{"compound": "Mn2Co3Al", "space_group": "Cmmm", "method": "r2SCAN+DMFT at 600 K with a fixed double counting", "magnetic ions' share of the states at the poorer edge of the gap by DMFT, taken as 0 if there is no gap or a wide band sets it [%]": 0.00}
{"compound": "monoclinic CaPbAl2O5", "space_group": "Cm", "method": "PBEsol+D3", "theoretical smallest direct gap [eV]": 2.251}
{"compound": "monoclinic CuAlTeSe", "space_group": "Cc", "system": "Al antisite on the Cu site, defect formation energy minimized over growth conditions", "method": "r2SCAN with HSE06 band edges", "remark": "further charges may be stable", "formation energy with Fermi level at valence band top (charge +2) [eV]": -0.04, "formation energy with Fermi level at valence band top (charge 0) [eV]": 2.57, "formation energy with Fermi level at valence band top (charge -1) [eV]": 4.99, "formation energy with Fermi level at valence band top (charge -2) [eV]": 6.82, "formation energy with Fermi level at valence band top (charge -3) [eV]": 9.83}
{"compound": "monoclinic TaVSe3", "space_group": "C2/m", "method": "r2SCAN", "mean field temperature [K]": 796, "Curie Weiss temperature [K]": -531}
{"compound": "trigonal RbBaAsI6", "space_group": "P312", "method": "r2SCAN+rVV10", "energy above hull [meV/atom]": 105, "cohesive energy [eV/atom]": 2.72, "density [g/cm³]": 4.07, "formation energy with spin-orbit coupling [eV/atom]": -1.063}
{"compound": "Fe2CuPdTe8", "space_group": "C2/m", "method": "PBEsol", "density [g/cm³]": 7.909, "mean distance to the nearest neighbour [Å]": 2.539, "lattice constant a [Å]": 10.55, "lattice constant b [Å]": 7.656, "lattice constant c [Å]": 8.518, "β of the conventional cell [°]": 127.4}
{"compound": "monoclinic Ca3Mo2O7", "space_group": "Cc", "method": "r2SCAN+U and HSE06", "highest polar longitudinal frequency [cm-1]": 742}
{"compound": "rhombohedral BiInS2", "space_group": "R-3m", "system": "electron carriers", "method": "r2SCAN+SOC", "remark": "The undoped crystal's own electrons and holes change the coefficient by 10 μV/K or more up to 10²¹ per cm³ at 300 K, up to 10²¹ at 600 K and up to 10²¹ at 900 K, and the second set's often at heavier doping and lower temperature too. Those values hang on the overlap, and on giving electrons and holes the same relaxation time. r2SCAN can close a real gap. HSE06 gives these bands no gap", "highest power factor over relaxation time (600 K) [×10¹⁰ W/(m K² s)]": 0.30, "highest power factor over relaxation time (900 K) [×10¹⁰ W/(m K² s)]": 0.73}
{"compound": "orthorhombic FeCo2Ru5", "space_group": "Cmmm", "method": "r2SCAN", "remark": "not the ground state", "density of states within about 0.2 eV of the Fermi level [states/eV per atom]": 1.125, "spin polarisation near the Fermi level [%]": -6.37, "largest spin moment on one atom [μB]": 2.957}
{"compound": "SnWO4", "space_group": "Pnna", "system": "holes", "method": "HSE06+SOC", "Seebeck coefficient at 900 K (doping 1e+18 per cm³) [μV/K]": 800, "Seebeck coefficient at 900 K (doping 1e+19 per cm³) [μV/K]": 602, "Seebeck coefficient at 900 K (doping 1e+20 per cm³) [μV/K]": 403, "Seebeck coefficient at 900 K (doping 1e+21 per cm³) [μV/K]": 203}
{"compound": "orthorhombic Nb6Mo5Ni", "space_group": "Immm", "method": "PBEsol", "theoretical band gap [eV]": 0.00}
{"compound": "cubic CaIrP", "space_group": "P213", "method": "r2SCAN", "elastic constant (C11) [GPa]": 135, "elastic constant (C12) [GPa]": 102, "elastic constant (C44) [GPa]": 43.3}